SrCuFeCoF8 [Cmm2]; PET-OMat-S (machine-learned potential); conventional cell volume (Z = 2): 339.9 Å³
anti-Ruddlesden-Popper Sr4P2O [I4/mmm, #139]; DFT-r2SCAN; cell volume: 369.2 Å³; number of formula units Z: 2
Tm3HoO6 [R3, #146]; DFT-PBE; cell volume V (hexagonal axes, Z = 3): 424.5 Å³
BiGeNbSe6 [P-1]; r2SCAN+rVV10; unit cell volume: 938.2 Å³; number of formula units Z: 4; volume per atom: 26.06 Å³
layered NiLiO2; SCAN; unit cell volume (hexagonal axes, 12 atoms): 100.6 Å³
Ge3Si [I-42d, #122]; DFT-HSE06; conventional cell volume (16 atoms): 354.2 Å³
VNb3C2N2 [Cm, #8]; PET-OMat-S (machine-learned potential); unit cell volume (16 atoms): 173.8 Å³
Ti5Cu2O11 [C2/m, #12]; r2SCAN+U; unit cell volume (72 atoms): 915.1 Å³
Sn2PtPdS8 [P-1, #2]; DFT (LDA); cell volume V: 231.9 Å³; number of formula units Z: 1; volume per atom: 19.33 Å³
Rb2Mo3O10 [C2/c]; DFT-r2SCAN; cell volume V: 1059 Å³; number of formula units Z: 4
AmAtF [P4/nmm, #129]; r2SCAN+rVV10; volume of the unit cell: 164.5 Å³; number of atoms in the cell: 6
Si7Ge [P-43m, #215]; DFT-r2SCAN; cell volume: 164.2 Å³; number of formula units Z: 1